Within PET-MAD-S 1.6+D3(BJ) (machine-learned potential), rhombohedral BrCdNSr in R-3m is found to have a volume of the unit cell (hexagonal axes, Z = 6) of 497.9 Å³.